When 2H-CuAlO2 (space group P63/mmc) is calculated with PBEsol, the cell volume (8 atoms) is 80.19 Å³.

We ran PET-MAD-S 1.6 (machine-learned potential) on La3Pt3In2Ga intermetallic (space group Amm2, no. 38) and found that its conventional cell volume (Z = 2) is 418.1 Å³ and its volume per atom is 23.23 Å³.

When Ca3Al2Te6 (space group R3) is calculated with MACE-MPA-0 (machine-learned potential), the unit-cell volume (hexagonal axes, Z = 3) is 1276 Å³.

We ran PBE on potassium tetrabromoplatinate(II) (K2PtBr4) (space group P4/mmm, no. 123) and found that its cell volume V is 252.0 Å³ and its number of formula units Z is 1.

We ran PET-OMat-S+D3(BJ) (machine-learned potential) on Cu2HgSiTe4 (space group Aem2, no. 39) and found that its volume of the unit cell (32 atoms) is 879.1 Å³.

When A15 V3Pd (space group Pm-3n) is calculated with r2SCAN, the unit cell volume (Z = 2) is 109.3 Å³.

We ran PET-OMat-S (machine-learned potential) on HfTi2W3N6 (hafnium titanium tungsten nitride) (space group P3m1, no. 156) and found that its unit cell volume is 124.0 Å³, its number of atoms in the cell is 12 and its volume per atom is 10.34 Å³.

We ran LDA on silver cyanide (AgCN) (space group R3m, no. 160) (remark: doubtful: it relaxed to a cell whose proportions differ from the given one's by over 8%) and found that its unit-cell volume (hexagonal axes) is 143.6 Å³, its number of atoms in the cell is 9 and its volume per atom is 15.96 Å³.

We ran PBEsol on TaW2Ga (space group Ama2) and found that its volume of the unit cell is 251.8 Å³, its number of atoms in the cell is 16 and its volume per atom is 15.74 Å³.

We ran PET-OMat-S (machine-learned potential) on K2Na2HfTe4 (space group C222) and found that its unit-cell volume (18 atoms) is 782.5 Å³.

When BaLaPt (space group P4/nmm) is calculated with r2SCAN, the cell volume V (6 atoms) is 205.6 Å³.

When GeSi4C5 (space group R3m, no. 160) is calculated with PBEsol, the volume of the conventional unit cell (hexagonal axes) is 319.5 Å³, the number of atoms in the cell is 30 and the volume per atom is 10.65 Å³.

When CSi3 (space group R3m) is calculated with MACE-MPA-0 (machine-learned potential), the unit cell volume (hexagonal axes) is 176.1 Å³ and the number of formula units Z is 3.

We ran r²SCAN+U on 1T-Li2MnO2 and found that its volume of the conventional unit cell (Z = 1) is 45.80 Å³.

When KNi2Se2 (potassium nickel selenide) (space group I4/mmm, no. 139) is calculated with PBEsol, the cell volume (Z = 2) is 191.9 Å³.

We ran r²SCAN+U on MnPdTeO6 (space group P312, no. 149) and found that its unit cell volume (Z = 1) is 101.9 Å³.

We ran MACE-MPA-0 (machine-learned potential) on ScPdNiGa (space group F-43m) and found that its volume of the unit cell (16 atoms) is 242.5 Å³.

We ran r²SCAN+rVV10 on C10H11BrN3O3Re (space group P-1, no. 2) and found that its volume of the conventional unit cell is 629.3 Å³ and its number of formula units Z is 2.

When Y2CI2 (space group P-3m1, no. 164) is calculated with r²SCAN+D3(BJ), the cell volume V is 135.0 Å³ and the number of atoms in the cell is 5.

We ran PET-OMAD-S (machine-learned potential) on TiNiAl2 intermetallic (space group Cmcm, no. 63) and found that its cell volume V is 227.8 Å³ and its number of atoms in the cell is 16.

When Rb2NbVO2I8 (space group P-1, no. 2) is calculated with rev-vdW-DF2, the cell volume V (Z = 1) is 450.7 Å³.

We ran r²SCAN+rVV10 on NaHoS2 (sodium holmium sulfide) (space group R-3m, no. 166) and found that its conventional cell volume (hexagonal axes, 12 atoms) is 263.0 Å³ and its volume per atom is 21.92 Å³.

We ran r²SCAN+rVV10 on Mg2Ga2Se3S2 (space group P-3m1, no. 164) and found that its unit-cell volume (Z = 1) is 197.9 Å³.

When SrFe2S4 (space group I4/m) is calculated with SevenNet-l3i5 (machine-learned potential), the volume of the conventional unit cell is 271.1 Å³ and the number of atoms in the cell is 14.